We ran r²SCAN on tetragonal TlAgPd2 in P4/mmm and found that its real part ε_1 of the complex permittivity for 633 nm light is -7.7 and its imaginary part of the dielectric function at 633 nm is 20. When monoclinic Al2GaY8 in C2/m is calculated with r²SCAN, the 4d-projected electron count per Y site in the occupied bands is 2.0, the band center ε_4d − E_F of occupied Y states is -1.23 eV, the 4s-projected electron count per Ga site in the occupied bands is 1.2, the band center ε_4s − E_F of occupied Ga states is -6.40 eV, the 4p-projected electron count per Ga site in the occupied bands is 2.5 and the band center ε_4p − E_F of occupied Ga states is -1.77 eV. When orthorhombic PtSbS in Pca21 is calculated with r²SCAN, the DOS at the Fermi level (SOC included) is 0.23 per eV per atom. We ran r²SCAN on rhombohedral Al3TiTh2 in R-3m and found that its average volume per atom is 21.8 Å³/atom.